{"formula": "Mg3ZnO4", "sg": "R-3m", "xc": "DFT-r2SCAN", "electronic permittivity": 3.34, "ionic permittivity": 9.20, "refractive index": 1.83, "birefringence": 0.016, "reflectance below the gap": 0.086, "electronic polarisability [Å³ per formula unit]": 7.86}
{"formula": "monoclinic Eu2GeSe4", "sg": "P2_1", "xc": "DFT-HSE06", "electronic permittivity": 6.23, "refractive index": 2.50, "birefringence": 0.018, "reflectance below the gap": 0.183, "electronic polarisability [Å³ per formula unit]": 28.9}
{"formula": "β-CsBiS2", "sg": "P21/c", "xc": "r2SCAN and r2SCAN+rVV10", "electronic permittivity": 5.37, "ionic permittivity": 10.4, "refractive index": 2.32, "birefringence": 0.400, "reflectance below the gap": 0.158, "electronic polarisability [Å³ per formula unit]": 18.8}
{"formula": "triclinic Li4IrO5", "sg": "P-1", "xc": "DFT-HSE06", "electronic permittivity": 4.86, "refractive index": 2.21, "birefringence": 0.217, "reflectance below the gap": 0.141, "electronic polarisability [Å³ per formula unit]": 11.8}
{"formula": "monoclinic Ba2Ga2SiO7", "sg": "P2_1", "xc": "DFT-HSE06", "electronic permittivity": 2.96, "refractive index": 1.72, "birefringence": 0.004, "reflectance below the gap": 0.070, "electronic polarisability [Å³ per formula unit]": 17.5}
{"formula": "monoclinic Mg2Mn3O8", "sg": "C2/m", "xc": "r2SCAN+U and HSE06", "electronic permittivity": 5.02, "ionic permittivity": 7.68, "refractive index": 2.24, "birefringence": 0.504, "reflectance below the gap": 0.146, "electronic polarisability [Å³ per formula unit]": 18.0}
{"formula": "hexagonal Mn3SnO8", "sg": "P6_3mc", "xc": "DFT-HSE06", "electronic permittivity": 5.63, "refractive index": 2.37, "birefringence": 0.437, "reflectance below the gap": 0.166, "electronic polarisability [Å³ per formula unit]": 19.1}
{"formula": "rhombohedral RbBS2", "sg": "R-3c", "xc": "DFT-HSE06", "electronic permittivity": 3.25, "refractive index": 1.80, "birefringence": 0.319, "reflectance below the gap": 0.082, "electronic polarisability [Å³ per formula unit]": 10.8}
{"formula": "rhombohedral CoAl2Cr3S8", "sg": "R3m", "xc": "DFT-HSE06", "electronic permittivity": 8.48, "refractive index": 2.91, "birefringence": 0.000, "reflectance below the gap": 0.239, "electronic polarisability [Å³ per formula unit]": 41.9}
{"formula": "BaGeSe2", "sg": "Pmc21", "xc": "r2SCAN and r2SCAN+rVV10", "electronic permittivity": 8.36, "ionic permittivity": 10.6, "refractive index": 2.89, "birefringence": 0.605, "reflectance below the gap": 0.236, "electronic polarisability [Å³ per formula unit]": 19.5}
{"formula": "orthorhombic Ca2Ge", "sg": "Pnma", "xc": "DFT-r2SCAN", "electronic permittivity": 12.8, "ionic permittivity": 11.7, "refractive index": 3.58, "birefringence": 0.189, "reflectance below the gap": 0.317, "electronic polarisability [Å³ per formula unit]": 15.9}
{"formula": "hexagonal Ca3La3(BO3)5", "sg": "P6_3mc", "xc": "DFT-HSE06", "electronic permittivity": 3.26, "refractive index": 1.81, "birefringence": 0.019, "reflectance below the gap": 0.082, "electronic polarisability [Å³ per formula unit]": 31.4}
{"formula": "cinnabar-type HgSe", "experiment": "HgSe (F-43m): refractive index = 3.46 (at 589 nm); HgSe (zincblende, F-43m): electronic permittivity = 15.9", "xc": "DFT-HSE06", "electronic permittivity": 9.27, "refractive index": 3.04, "birefringence": 0.339, "reflectance below the gap": 0.256, "electronic polarisability [Å³ per formula unit]": 9.15}
{"formula": "CaSnV2O8", "sg": "C2/m", "xc": "DFT-r2SCAN", "electronic permittivity": 3.55, "ionic permittivity": 5.07, "refractive index": 1.88, "birefringence": 0.083, "reflectance below the gap": 0.094, "electronic polarisability [Å³ per formula unit]": 18.6}
{"formula": "hexagonal delafossite CuScO2", "xc": "DFT-r2SCAN", "electronic permittivity": 5.50, "ionic permittivity": 6.99, "refractive index": 2.35, "birefringence": 0.189, "reflectance below the gap": 0.162, "electronic polarisability [Å³ per formula unit]": 7.28}
{"formula": "monoclinic ZrSe3", "sg": "P2_1/m", "xc": "r2SCAN and r2SCAN+rVV10", "electronic permittivity": 9.31, "ionic permittivity": 3.21, "refractive index": 3.05, "birefringence": 0.826, "reflectance below the gap": 0.256, "electronic polarisability [Å³ per formula unit]": 16.9}
{"formula": "triclinic InSe3", "sg": "P1", "xc": "r2SCAN and r2SCAN+rVV10", "electronic permittivity": 8.94, "ionic permittivity": 4.78, "refractive index": 2.99, "birefringence": 0.386, "reflectance below the gap": 0.249, "electronic polarisability [Å³ per formula unit]": 19.6}
{"formula": "tetragonal Na2Sm2Ti3O10", "sg": "I4/mmm", "xc": "DFT-HSE06", "electronic permittivity": 4.26, "refractive index": 2.06, "birefringence": 0.113, "reflectance below the gap": 0.121, "electronic polarisability [Å³ per formula unit]": 25.5}
{"formula": "cubic LaRhF6", "sg": "Fm-3m", "xc": "DFT-HSE06", "electronic permittivity": 2.22, "refractive index": 1.49, "birefringence": 0.000, "reflectance below the gap": 0.039, "electronic polarisability [Å³ per formula unit]": 10.9}
{"formula": "trigonal BiGaTeO6", "sg": "P-31c", "xc": "DFT-HSE06", "electronic permittivity": 4.43, "refractive index": 2.10, "birefringence": 0.006, "reflectance below the gap": 0.127, "electronic polarisability [Å³ per formula unit]": 14.7}
{"formula": "orthorhombic BaCa2ZnS4", "sg": "Cmcm", "xc": "DFT-r2SCAN", "remark": "has imaginary modes", "electronic permittivity": 4.80, "refractive index": 2.19, "birefringence": 0.044, "reflectance below the gap": 0.139, "electronic polarisability [Å³ per formula unit]": 25.9, "highest polar longitudinal frequency [cm-1]": 371}
{"formula": "monoclinic CrSb(PO4)2", "sg": "P2_1/m", "xc": "DFT-HSE06", "electronic permittivity": 3.43, "refractive index": 1.85, "birefringence": 0.115, "reflectance below the gap": 0.089, "electronic polarisability [Å³ per formula unit]": 16.2}
{"formula": "orthorhombic BaTi4O9", "sg": "Pmmn", "experiment": "refractive index = 2.44 (orthorhombic, at 589 nm, greatest principal value)", "xc": "DFT-HSE06", "electronic permittivity": 4.75, "refractive index": 2.18, "birefringence": 0.064, "reflectance below the gap": 0.138, "electronic polarisability [Å³ per formula unit]": 23.1}
{"formula": "rhombohedral CoGeTe3", "sg": "R-3", "xc": "r2SCAN and r2SCAN+rVV10", "electronic permittivity": 17.6, "ionic permittivity": 0.79, "refractive index": 4.20, "birefringence": 1.319, "reflectance below the gap": 0.379, "electronic polarisability [Å³ per formula unit]": 26.0}